Calculated properties

monoclinic Ti₄HfC₂N₃ in C2/m by DFT (PBEsol) → unit cell volume (20 atoms) 200.5 Å³, volume per atom 10.02 Å³